Simulation summary

Ag2MgSiTeSe3 in Cm, #8 by GGA-PBEsol => unit-cell volume (Z = 2) 415.0 Å³
ZnCdTe2 in R3m, #160 by Stillinger-Weber (force field) => unit-cell volume (hexagonal axes) 372.2 Å³, number of formula units Z 3
Bi2O2S in Fmmm, #69 by GGA-PBEsol (remark: doubtful: it relaxed to a cell whose proportions differ from the given one's by over 8%) => unit-cell volume (Z = 4) 347.3 Å³, volume per atom 17.37 Å³
HgSr in Pm-3m, #221 by r²SCAN => unit-cell volume 62.79 Å³, number of formula units Z 1, volume per atom 31.39 Å³
Nb3TiSr4O12 in Im-3m, #229 by r²SCAN => unit-cell volume 514.8 Å³, number of atoms in the cell 40
Re3B in Cmcm, #63 by GGA-PBE => unit-cell volume 200.3 Å³, number of atoms in the cell 16
In2GaAl2Sb5 in Cm by GGA-PBE => unit-cell volume 650.3 Å³, number of atoms in the cell 20
PtCo6Nb5 in Immm, #71 by GGA-PBEsol => unit-cell volume (Z = 2) 326.2 Å³
Ca16Y24ZnGe23 in Amm2 by r²SCAN => unit-cell volume (Z = 2) 3314 Å³
Zr4Ta4SiGe3 in Pm by HSE => unit-cell volume 219.0 Å³, number of formula units Z 1, volume per atom 18.25 Å³
Sn2ZrPbO7 in P2_1/m, #11 by r²SCAN => unit-cell volume (22 atoms) 317.2 Å³
RbAgH2Br4 in I222 by GGA-PBEsol => unit-cell volume 433.5 Å³, number of formula units Z 2